DFT results

Q: What does r²SCAN give for SrV2O6 (space group Pnma) (at 600 K)?
A: The frequency below which heat is carried (50%) is 81 cm-1 and the frequency below which heat is carried (90%) is 601 cm-1.

Task: estimate the r²SCAN result for half-Heusler ScPtSb (at T = 300 K).
Answer: frequency below which heat is carried (50%) 53 cm-1 and frequency below which heat is carried (90%) 101 cm-1